ZnPt₅P (P4/mmm, tetragonal) by r²SCAN -> interband part of Im ε(ω) at a photon energy of 0.5 eV 33, interband part of Im ε(ω) at a photon energy of 0.75 eV 24, interband part of Im ε(ω) at a photon energy of 1 eV 28, interband part of Im ε(ω) at a photon energy of 1.25 eV 44, interband part of Im ε(ω) at a photon energy of 1.5 eV 42, interband part of Im ε(ω) at a photon energy of 2 eV 32
Ru₂Pu (Fd-3m, cubic) by r²SCAN -> interband part of Im ε(ω) at a photon energy of 3 eV 20, interband part of Im ε(ω) at a photon energy of 5 eV 9.9
Ga₄AgPt₃Sr₂ (P-4m2, tetragonal) by r²SCAN -> interband part of Im ε(ω) at a photon energy of 0.5 eV 90, interband part of Im ε(ω) at a photon energy of 0.75 eV 64, interband part of Im ε(ω) at a photon energy of 1 eV 34, interband part of Im ε(ω) at a photon energy of 1.25 eV 29, interband part of Im ε(ω) at a photon energy of 1.5 eV 18, interband part of Im ε(ω) at a photon energy of 2 eV 14
Ga₅CuY (P4/mmm, tetragonal) by r²SCAN -> interband part of Im ε(ω) at a photon energy of 3 eV 14, interband part of Im ε(ω) at a photon energy of 5 eV 6.4
IrRh₂V (Cmcm, orthorhombic) by r²SCAN -> interband part of Im ε(ω) at a photon energy of 0.5 eV 53, interband part of Im ε(ω) at a photon energy of 0.75 eV 46, interband part of Im ε(ω) at a photon energy of 1 eV 39, interband part of Im ε(ω) at a photon energy of 1.25 eV 48, interband part of Im ε(ω) at a photon energy of 1.5 eV 56, interband part of Im ε(ω) at a photon energy of 2 eV 64
Rh₂Y₂Sb (Immm, orthorhombic) by r²SCAN -> interband part of Im ε(ω) at a photon energy of 0.5 eV 21, interband part of Im ε(ω) at a photon energy of 0.75 eV 32, interband part of Im ε(ω) at a photon energy of 1 eV 26, interband part of Im ε(ω) at a photon energy of 1.25 eV 21, interband part of Im ε(ω) at a photon energy of 1.5 eV 16, interband part of Im ε(ω) at a photon energy of 2 eV 15
In₈Ag₃Ba₃ (Immm, orthorhombic) by r²SCAN -> interband part of Im ε(ω) at a photon energy of 3 eV 12, interband part of Im ε(ω) at a photon energy of 5 eV 4.0
MgIr2Zn3Si2 (P3m1) by r²SCAN -> interband part of Im ε(ω) at a photon energy of 0.5 eV 9.8, interband part of Im ε(ω) at a photon energy of 0.75 eV 13, interband part of Im ε(ω) at a photon energy of 1 eV 6.7, interband part of Im ε(ω) at a photon energy of 1.25 eV 7.3, interband part of Im ε(ω) at a photon energy of 1.5 eV 9.5, interband part of Im ε(ω) at a photon energy of 2 eV 11
AgSn2Te4 (R-3m) by r2SCAN+rVV10 -> interband part of Im ε(ω) at a photon energy of 0.5 eV 51, interband part of Im ε(ω) at a photon energy of 0.75 eV 27, interband part of Im ε(ω) at a photon energy of 1 eV 16, interband part of Im ε(ω) at a photon energy of 1.25 eV 15, interband part of Im ε(ω) at a photon energy of 1.5 eV 17, interband part of Im ε(ω) at a photon energy of 2 eV 13
Pd₈P₂S (C2/m, monoclinic) by r²SCAN -> interband part of Im ε(ω) at a photon energy of 0.5 eV 65, interband part of Im ε(ω) at a photon energy of 0.75 eV 48, interband part of Im ε(ω) at a photon energy of 1 eV 35, interband part of Im ε(ω) at a photon energy of 1.25 eV 28, interband part of Im ε(ω) at a photon energy of 1.5 eV 21, interband part of Im ε(ω) at a photon energy of 2 eV 15
MgY₃C₄ (Immm, orthorhombic) by r²SCAN -> interband part of Im ε(ω) at a photon energy of 3 eV 5.5, interband part of Im ε(ω) at a photon energy of 5 eV 7.2
IrLi (P-6m2, hexagonal) by r²SCAN -> interband part of Im ε(ω) at a photon energy of 3 eV 12, interband part of Im ε(ω) at a photon energy of 5 eV 5.5
Pa₃SrBa₄O₁₂ (Im-3m, cubic) by r²SCAN -> interband part of Im ε(ω) at a photon energy of 0.5 eV 0.00, interband part of Im ε(ω) at a photon energy of 0.75 eV 0.08, interband part of Im ε(ω) at a photon energy of 1 eV 0.29, interband part of Im ε(ω) at a photon energy of 1.25 eV 0.05, interband part of Im ε(ω) at a photon energy of 1.5 eV 0.07, interband part of Im ε(ω) at a photon energy of 2 eV 0.22
ScMgZrIr (F-43m) by r²SCAN -> interband part of Im ε(ω) at a photon energy of 3 eV 18, interband part of Im ε(ω) at a photon energy of 5 eV 10
Ba2CuSb2 (C2/m) by r2SCAN+rVV10 -> interband part of Im ε(ω) at a photon energy of 0.5 eV 0.87, interband part of Im ε(ω) at a photon energy of 0.75 eV 1.3, interband part of Im ε(ω) at a photon energy of 1 eV 2.5, interband part of Im ε(ω) at a photon energy of 1.25 eV 5.0, interband part of Im ε(ω) at a photon energy of 1.5 eV 12, interband part of Im ε(ω) at a photon energy of 2 eV 15
Hf₆Si₂P (P-62m, hexagonal) by r²SCAN -> interband part of Im ε(ω) at a photon energy of 0.5 eV 51, interband part of Im ε(ω) at a photon energy of 0.75 eV 38, interband part of Im ε(ω) at a photon energy of 1 eV 30, interband part of Im ε(ω) at a photon energy of 1.25 eV 31, interband part of Im ε(ω) at a photon energy of 1.5 eV 32, interband part of Im ε(ω) at a photon energy of 2 eV 31
CaPt2Au4 (I4/mmm) by r²SCAN -> interband part of Im ε(ω) at a photon energy of 0.5 eV 42, interband part of Im ε(ω) at a photon energy of 0.75 eV 53, interband part of Im ε(ω) at a photon energy of 1 eV 41, interband part of Im ε(ω) at a photon energy of 1.25 eV 30, interband part of Im ε(ω) at a photon energy of 1.5 eV 22, interband part of Im ε(ω) at a photon energy of 2 eV 15
Zn₈Nb₃Ta (P3m1, trigonal) by r²SCAN -> interband part of Im ε(ω) at a photon energy of 3 eV 13, interband part of Im ε(ω) at a photon energy of 5 eV 8.5
Co₄Y₃B₄C₃ (I4/mmm, tetragonal) by r²SCAN -> interband part of Im ε(ω) at a photon energy of 3 eV 10, interband part of Im ε(ω) at a photon energy of 5 eV 6.1
GdNi2 (Fd-3m) by r²SCAN -> interband part of Im ε(ω) at a photon energy of 0.5 eV 52, interband part of Im ε(ω) at a photon energy of 0.75 eV 66, interband part of Im ε(ω) at a photon energy of 1 eV 54, interband part of Im ε(ω) at a photon energy of 1.25 eV 41, interband part of Im ε(ω) at a photon energy of 1.5 eV 39, interband part of Im ε(ω) at a photon energy of 2 eV 24
ZnEuPH (P6₃mc, hexagonal) by r²SCAN -> interband part of Im ε(ω) at a photon energy of 3 eV 7.3, interband part of Im ε(ω) at a photon energy of 5 eV 12
Ba2AgAuAs2 (P-6m2) by r2SCAN+rVV10 -> interband part of Im ε(ω) at a photon energy of 3 eV 10, interband part of Im ε(ω) at a photon energy of 5 eV 7.3
GaCu₂SrSi (Imm2, orthorhombic) by r²SCAN -> interband part of Im ε(ω) at a photon energy of 3 eV 11, interband part of Im ε(ω) at a photon energy of 5 eV 6.6
LaIrZn2 (R3m) by r²SCAN -> interband part of Im ε(ω) at a photon energy of 3 eV 12, interband part of Im ε(ω) at a photon energy of 5 eV 6.2
A15 Zr3Sn (Pm-3n) by r²SCAN -> interband part of Im ε(ω) at a photon energy of 0.5 eV 95, interband part of Im ε(ω) at a photon energy of 0.75 eV 60, interband part of Im ε(ω) at a photon energy of 1 eV 29, interband part of Im ε(ω) at a photon energy of 1.25 eV 32, interband part of Im ε(ω) at a photon energy of 1.5 eV 24, interband part of Im ε(ω) at a photon energy of 2 eV 18
Rh₂YGe₂ (P4/nmm, tetragonal) by r²SCAN -> interband part of Im ε(ω) at a photon energy of 0.5 eV 60, interband part of Im ε(ω) at a photon energy of 0.75 eV 50, interband part of Im ε(ω) at a photon energy of 1 eV 42, interband part of Im ε(ω) at a photon energy of 1.25 eV 27, interband part of Im ε(ω) at a photon energy of 1.5 eV 18, interband part of Im ε(ω) at a photon energy of 2 eV 15
AuMg₃ (P-3c1, trigonal) by r²SCAN -> interband part of Im ε(ω) at a photon energy of 3 eV 8.9, interband part of Im ε(ω) at a photon energy of 5 eV 2.1
C15 Pd₂Eu by r²SCAN -> interband part of Im ε(ω) at a photon energy of 0.5 eV 35, interband part of Im ε(ω) at a photon energy of 0.75 eV 32, interband part of Im ε(ω) at a photon energy of 1 eV 32, interband part of Im ε(ω) at a photon energy of 1.25 eV 25, interband part of Im ε(ω) at a photon energy of 1.5 eV 30, interband part of Im ε(ω) at a photon energy of 2 eV 21
FeCoAl2 (I4/mmm) by r²SCAN -> interband part of Im ε(ω) at a photon energy of 3 eV 11, interband part of Im ε(ω) at a photon energy of 5 eV 9.9
AuAg₈Pt₂ (C2/m, monoclinic) by r²SCAN -> interband part of Im ε(ω) at a photon energy of 0.5 eV 89, interband part of Im ε(ω) at a photon energy of 0.75 eV 39, interband part of Im ε(ω) at a photon energy of 1 eV 19, interband part of Im ε(ω) at a photon energy of 1.25 eV 15, interband part of Im ε(ω) at a photon energy of 1.5 eV 14, interband part of Im ε(ω) at a photon energy of 2 eV 11
Ti2W3Si4 (P21/c) by r²SCAN -> interband part of Im ε(ω) at a photon energy of 3 eV 13, interband part of Im ε(ω) at a photon energy of 5 eV 10
Y3Ga5 (Cmcm) by r²SCAN -> interband part of Im ε(ω) at a photon energy of 3 eV 14, interband part of Im ε(ω) at a photon energy of 5 eV 9.4